Calculated properties

Zr4Ti4Cu3Ag (Cm) by GGA-PBEsol => volume of the conventional unit cell 413.0 Å³, number of atoms in the cell 24
Ti$_2$Re$_3$Al (#194) by r²SCAN => volume of the conventional unit cell (12 atoms) 190.0 Å³
EuIr$_3$Pb$_6$ (#63) by PBE+U => volume of the conventional unit cell 1044 Å³, number of atoms in the cell 40
L12 Co$_3$Pt by EAM (force field) => volume of the conventional unit cell (4 atoms) 47.44 Å³, volume per atom 11.86 Å³
La2Ni3PtGe4 (P-4m2) by r²SCAN => volume of the conventional unit cell (10 atoms) 175.8 Å³, volume per atom 17.58 Å³
RbNaH$_2$Cl$_4$ (#97) by SevenNet-0 (machine-learned potential) => volume of the conventional unit cell 377.5 Å³, number of formula units Z 2
AgAl (P63/mmc) by DFT-LDA => volume of the conventional unit cell (4 atoms) 63.06 Å³
HoIr (#221) by r2SCANh => volume of the conventional unit cell 38.70 Å³, number of atoms in the cell 2
CdTe (#136) by GGA-PBEsol => volume of the conventional unit cell (Z = 4) 285.8 Å³
Al$_5$AsP$_4$ (#82) by HSE => volume of the conventional unit cell 419.6 Å³, number of formula units Z 2, volume per atom 20.98 Å³
LaLuTi$_2$O$_6$ (#121) by SevenNet-0 (machine-learned potential) => volume of the conventional unit cell (Z = 2) 237.5 Å³, volume per atom 11.87 Å³
Mg$_3$ZnCd (#44) by HSE => volume of the conventional unit cell 213.3 Å³, number of formula units Z 2
Cd3Be3S4Se2 (P3m1) by PET-OMAD-S (machine-learned potential) => volume of the conventional unit cell 241.6 Å³, number of formula units Z 1
LuN (Fm-3m) by HSE => volume of the conventional unit cell (Z = 4) 107.7 Å³, volume per atom 13.46 Å³
Sn4SeS7 (R3m) by GGA-PBEsol => volume of the conventional unit cell (hexagonal axes) 848.1 Å³, number of formula units Z 3
Li$_2$BaGeO$_4$ (#152) by r²SCAN => volume of the conventional unit cell (24 atoms) 313.7 Å³
SrS$_2$ (#71) by SevenNet-l3i5 (machine-learned potential) => volume of the conventional unit cell 160.4 Å³, number of formula units Z 2
Ta$_2$VMoC$_4$ (#160) by BEEF-vdW => volume of the conventional unit cell (hexagonal axes) 252.3 Å³, number of atoms in the cell 24
trigonal BaSi$_2$ by vdW-DF-C09 => volume of the conventional unit cell (3 atoms) 75.29 Å³, volume per atom 25.10 Å³
Pb$_3$Hg$_2$SSe$_4$ (#160) by GGA-PBEsol => volume of the conventional unit cell (hexagonal axes, 30 atoms) 997.7 Å³
NaAuSnSe$_2$ (#13) by r²SCAN => volume of the conventional unit cell (10 atoms) 274.8 Å³
Y$_2$Co$_2$Cu (#71) by PET-OMat-S (machine-learned potential) => volume of the conventional unit cell (Z = 2) 177.4 Å³, volume per atom 17.74 Å³
PrPS (Pnma) by r²SCAN => volume of the conventional unit cell 543.4 Å³, number of formula units Z 8
TiGeSi (#22) by GGA-PBE => volume of the conventional unit cell 364.0 Å³, number of atoms in the cell 24, volume per atom 15.17 Å³